| Compound | Space group | Functional | Calculated minimum direct energy gap [eV] |
|---|---|---|---|
| CdCN2 | R-3m, no. 166 | HSE06 | 3.677 |